DFT results

r2SCAN+D3(BJ)-ATM gives tetragonal La3AuGa2 in #123 a volume of the conventional unit cell of 158.8 Å³ and a number of formula units Z of 1.